Simulation summary

1. ZrTi₃N₄ (Pm3̄m, no. 221): r2SCAN total spin moment per formula unit 0.00 μB
2. ScCuAuZn (P4/nmm): r2SCAN total spin moment per formula unit 0.00 μB
3. Ga₂Si₂O₇ (C2/m, no. 12): r2SCAN total spin moment per formula unit 0.00 μB
4. SrMnSn (P4/nmm, no. 129): HSE06 (remark: not the ground state) total spin moment per formula unit 4.85 μB
5. In2C (I-4m2): r2SCAN total spin moment per formula unit 0.00 μB
6. HfZrMoTiO₈ (P222, no. 16): r2SCAN+SOC (remark: another spin order may be lower) total spin moment per formula unit 2.00 μB
7. FePO4 (Cmcm): PBE (remark: other calculations of this phase find no net moment) total spin moment per formula unit 4.88 μB
8. AlPO₄ (P2₁/c, no. 14): r2SCAN total spin moment per formula unit 0.00 μB
9. TaMnNi₆ (P4/mmm, no. 123): r2SCAN+rVV10 total spin moment per formula unit 4.82 μB
10. Na2CeTiCl8 (P2/m): r2SCAN+U+rVV10 total spin moment per formula unit 2.00 μB
11. LuFe₄B (P6/mmm, no. 191): r2SCAN total spin moment per formula unit 8.39 μB
12. Be₂Ge₂AsP₃ (C2, no. 5): r2SCAN total spin moment per formula unit 0.00 μB
13. ZnMn2SnO6 (R3): B1WC total spin moment per formula unit 8.0 μB
14. Ti3Co4Sn (P4/mmm): r2SCAN total spin moment per formula unit 3.97 μB
15. Sr₃PdCrO₆ (C2/c, no. 15): r2SCAN total spin moment per formula unit 0.00 μB